Computed values

Calculations on cubic Sc2O3 (Ia-3) with LDA yield a unit cell volume of 911.2 Å³ and a number of formula units Z of 16.
With r²SCAN, we obtain for orthorhombic CsB₄CN₃ (Cmcm) a volume of the conventional unit cell of 548.3 Å³ and a number of formula units Z of 4.
With r²SCAN, we obtain for triclinic Pt₂Ge₃Ir₂S₅ (P1) a unit cell volume of 198.0 Å³ and a number of formula units Z of 1.
With GGA-PBEsol, we obtain for GaAlP2 (P3m1) a unit-cell volume of 81.15 Å³ and a number of formula units Z of 1.
Calculations on monoclinic Hg₂Zn₂STe₃ (Pm) with r²SCAN yield a cell volume of 235.9 Å³ and a number of atoms in the cell of 8.
Calculations on tetragonal MoN (I4/mmm) with PBE+D3(BJ) yield a unit cell volume (8 atoms) of 91.66 Å³ and a volume per atom of 11.46 Å³.
Calculations on tetragonal LaPd₂Sb₂ (P4/nmm) with r²SCAN yield a conventional cell volume of 229.7 Å³ and a number of formula units Z of 2.
With GGA-PBEsol, we obtain for Pd2InGaSn2 (P-4m2) a conventional cell volume of 124.6 Å³ and a number of formula units Z of 1.
With r2SCAN+rVV10, we obtain for monoclinic HfPtSe₄ (C2/m) a cell volume of 286.2 Å³ and a number of formula units Z of 2.
With r²SCAN, we obtain for rhombohedral Ba₃Y₂P₄ (R3) a unit cell volume (hexagonal axes, Z = 9) of 2416 Å³ and a volume per atom of 29.83 Å³.
Calculations on monoclinic RbTcH₂Br₈ (C2/m) with r2SCAN+rVV10 yield a cell volume V of 678.7 Å³, a number of atoms in the cell of 24 and a volume per atom of 28.28 Å³.
With PBEsol+D3(BJ), we obtain for chalcopyrite CuGaTe₂ a cell volume (Z = 4) of 413.7 Å³.